r2SCAN, at 300 K with vibrations predicts that half-Heusler ZrCoSb (space group F-43m) has a vibrationally corrected r²SCAN volume at room temperature of 18.75 Å³/atom.